Computed values

Crystal & Space group & Case & Method & Remark & Result \\
\hline
Ti$_{2}$VPt & P4/mmm, No. 123 & - & MACE-MPA-0 (machine-learned potential) & - & shear modulus (Hill average) 55.53 GPa; Young's modulus (Hill average) 148.0 GPa; elastic constant C11 198.8 GPa; elastic constant C12 119.4 GPa; elastic constant C13 111.3 GPa; elastic constant C33 244.7 GPa \\
TiV$_{7}$O$_{12}$ & P1, No. 1 & - & r²SCAN+U & - & bulk modulus 217 GPa \\
SrTiV$_{2}$O$_{8}$ & C2/c, No. 15 & - & DFT (r2SCAN) & - & distance to the next valence band 0.00 eV \\
C$_{16}$H$_{8}$F$_{4}$N$_{2}$ & C2/c, No. 15 & - & r²SCAN+rVV10 & - & hole mass (along b) 5.7 m_e; hole mass (at 23° from the normal to the ab plane) 35 m_e \\
Ca2GaGe & Amm2 & - & DFT (r2SCAN) & - & density of states within about 0.2 eV of the Fermi level 0.269 states/eV per atom; mean Fermi velocity 4.752 10⁵ m/s; Drude plasma energy (mean over directions) 2.600 eV; resistivity times mean free path, ρλ (mean over directions) 38.18 10⁻¹⁶ Ω m² \\
(100)-oriented Ag$_{2}$AlBSe$_{4}$ surface & I$\bar{4}$, No. 82 & film thickness 5.8 Å & hybrid DFT (HSE06) & - & theoretical band gap 2.3 eV \\
Ta$_{2}$V$_{2}$CN & P3m1, No. 156 & - & hybrid DFT (HSE06) & - & theoretical band gap 0.0 eV \\
Ag$_{10}$Si$_{4}$O$_{13}$ & P$\bar{1}$, No. 2 & boron on the silicon site (BSi), 2i, frac. coords. 0.22 0.58 0.75, atomic μ fixed by the host's decomposition phases & r²SCAN with HSE06 band edges & further charges may be stable & formation energy with Fermi level at valence band top (charge +1) 1.44 eV; formation energy with Fermi level at valence band top (charge 0) 0.62 eV; formation energy with Fermi level at valence band top (charge -1) 1.39 eV \\
Ti$_{3}$Ni$_{2}$Ru & P4/mmm, No. 123 & - & DFT (r2SCAN) & - & colour CIELAB (L*) 73; colour CIELAB (a*) 1; colour CIELAB (b*) -6; colour CIELAB (C*) 6 \\
Ta$_{2}$Ni/InGaP$_{2}$(110) & - & - & r²SCAN with HSE06 band edges & this method failed its lab check & electron barrier 0.83 eV; hole barrier 0.90 eV \\
Ag$_{3}$Zn$_{4}$Ga & P4/mmm, No. 123 & - & DFT (r2SCAN) & - & permittivity at 633 nm (ε1) -33; permittivity at 633 nm (ε2) 18 \\
Sc$_{2}$CoPt$_{3}$Si$_{4}$ & P$\bar{4}$m2, No. 115 & - & DFT (r2SCAN) & - & bulk modulus 161 GPa \\
Cu$_{2}$BeSnS$_{4}$ & I$\bar{4}$2m, No. 121 & - & HSE06 + SOC & - & undoped Seebeck coefficient (a, 600 K) -515 μV/K; undoped Seebeck coefficient (a, 900 K) -361 μV/K; undoped Seebeck coefficient (c, 900 K) 59 μV/K \\
K$_{2}$TlInI$_{4}$ & P2/m, No. 10 & - & r²SCAN+rVV10 & - & electron density of states mass 0.48 m_e; effective density of conduction states at 300 K 8.4e+18 per cm³; distance to the next conduction band 0.46 eV; hole mass 2.4 m_e; hole density of states mass 3.5 m_e; effective density of valence states at 300 K 1.6e+20 per cm³ \\
Sr$_{3}$AlO$_{4}$F & I4/mcm, No. 140 & n-type carriers & HSE06 + SOC & - & Seebeck coefficient at 900 K (doping 1e+18 per cm³) -520 μV/K; Seebeck coefficient at 900 K (doping 1e+19 per cm³) -324 μV/K; Seebeck coefficient at 900 K (doping 1e+20 per cm³) -145 μV/K \\
Cs$_{3}$Ag$_{2}$PuBr$_{9}$ & P$\bar{3}$m1, No. 164 & - & hybrid DFT (HSE06) & - & theoretical band gap 0.0 eV \\